Calculated properties

With a learned potential, Reuss's bound at 300 K, on a structure that the potential relaxed and DFT didn't, we obtain for PrAlO<sub>3</sub> [R-3c] a MLFF Reuss bound on the bulk modulus at room temperature of 201.1 GPa.
With PBE+D3, we obtain for (POCl<sub>3</sub>)(Cl<sub>2</sub>) [Cm] a formation energy of -0.86 eV atom⁻¹.
With PBEsol+DMFT at 600 K, we obtain for CoSbO<sub>4</sub> [I4<sub>1</sub>md] (double counting: following, kelvin: 600) a share of the density of states projected onto magnetic ions at the poorer gap edge in dynamical mean-field theory (0 if there is no gap or a wide band sets it) of 0.0 % and a mean long-time local moment on cobalt in dynamical mean-field theory of 3.7 μB.
With GGA-PBEsol, we obtain for TiNbC2 [P-3m1] a bulk elastic modulus of 265 GPa.
Calculations on SrInAsO [P6<sub>3</sub>mc] with r²SCAN yield a formation energy of -1.68 eV atom⁻¹.
With GGA-PBEsol, we obtain for TiRuCN [P4/mmm] an elastic constant C<sub>12</sub> of 275.0 GPa, an elastic constant C<sub>13</sub> of 208.9 GPa, an elastic constant C<sub>33</sub> of 678.9 GPa, an elastic constant C<sub>44</sub> of 119.0 GPa, a highest spin moment of any atom of 0.165 μB and a ν (Hill average) of 0.335.
With anisotropic Eliashberg theory in PBEsol, we obtain for BaRu2P2 [I4/mmm] a superconducting transition temperature from anisotropic Eliashberg theory of 0.0 K.
With PBE+U, we obtain for a Sb substitutional on Ni in NiO [R-3m] (1-in-14 replacement) (remark: doubtful: the moment doesn't fit the electron count, so bands are partly filled on this k-mesh) a total spin moment m<sub>s</sub> of the cell of 1.23 μB and a highest spin moment of any atom of 1.666 μB.
Calculations on Na<sub>2</sub>CoCl<sub>4</sub> [Pnma] with r²SCAN+U+rVV10 yield a formation energy of -1.63 eV atom⁻¹.
With rSCAN, we obtain for rock salt ScS an electronic DOS in a window of about ±0.4 eV centered on the Fermi energy of 0.478 states/eV per atom.
Calculations on Ni<sub>3</sub>P [R3] with r²SCAN yield a root-mean-square Fermi speed ⟨v_F²⟩^(1/2) of 2.05 10⁵ m/s.
Calculations on K<sub>2</sub>Be<sub>3</sub>As<sub>3</sub> [P-62m] with GGA-PBEsol yield an Allen–Dynes logarithmic average frequency of 16.9 meV, a clean-limit London penetration depth of 90 nm, an intrinsic coherence length ξ<sub>0</sub> of 98 nm, a superconducting gap anisotropy on the Fermi surface of 117 % and a twice the first moment of the Eliashberg function α²F(ω) of 650 meV².